DFT results

Q: What does PET-MAD, harmonic, at constant volume, on a structure that the potential relaxed and DFT didn't give for NbRu [Pm-3m, no. 221]?
A: The harmonic heat capacity at 298 K by a learned potential is 47.8 J/(mol K).

Task: estimate the r²SCAN+rVV10 result for CrP2S6 [R3, no. 146].
Answer: Cv(50 K) 38.7 J/(mol K), Cv(100 K) 99.9 J/(mol K), Cv(200 K) 164.7 J/(mol K), Cv(298 K) 191.7 J/(mol K), Cv(600 K) 215.1 J/(mol K) and Cv(1000 K) 220.5 J/(mol K)

Q: What does r2SCAN give for K2BaCr2O8 [R-3m, no. 166]?
A: The Cv(50 K) is 77 J/(mol K), the Cv(100 K) is 146 J/(mol K), the Cv(200 K) is 212 J/(mol K), the Cv(298 K) is 247 J/(mol K), the Cv(600 K) is 295 J/(mol K) and the Cv(1000 K) is 312 J/(mol K).

Task: estimate the r²SCAN+rVV10 result for amorphous Si oxynitride with 38% N (remark: a learned potential made the glass; the cells have voids).
Answer: phonon entropy Sph (T = 300 K) 1.43 k_B per atom and zero-point energy 108 meV per atom

Task: estimate the PBEsol+DMFT result for Nb3WAl2 [P4/mmm, no. 123].
Answer: Sommerfeld coefficient γ 14.256 mJ/(mol K²)

Task: estimate the r²SCAN+U result for MnGaTeO6 [C2/c, no. 15].
Answer: lattice vibrational entropy at 50 K 6.3 J/(mol K), lattice vibrational entropy at 100 K 28.8 J/(mol K), lattice vibrational entropy at 200 K 88.2 J/(mol K), lattice vibrational entropy at 298 K 145.8 J/(mol K), lattice vibrational entropy at 600 K 276.3 J/(mol K) and lattice vibrational entropy at 1000 K 385.2 J/(mol K)

Q: What does r2SCAN give for Sr2Cu2AsP [P-6m2, no. 187]?
A: The E above hull is 7 meV per atom, the energy of cohesion is 3.88 eV atom⁻¹, the DOS(EF) is 0.03 per eV per atom, the γ_band is 0.48 mJ/(mol K²) and the theoretical density is 5.25 g/cm^3.

Q: What does r2SCAN give for La2Pd3Ga2 [Cmcm]?
A: The E above hull is 26 meV per atom, the energy of cohesion is 4.56 eV atom⁻¹, the DOS(EF) is 0.56 per eV per atom, the γ_band is 9.24 mJ/(mol K²) and the theoretical density is 8.24 g/cm^3.